Within r2SCAN meta-GGA, RhPd2PtGe2 (Pmc21, no. 26) is found to have a L* of 77, an a* (CIELAB colour) of 1, a CIELAB b* of 3 and a chroma C* of 3.
LaZn4Ga2 (Cmmm, no. 65) was studied in r2SCAN meta-GGA, where its L* equals 83, its a* (CIELAB colour) equals 2, its CIELAB b* equals 0.00 and its chroma C* equals 2.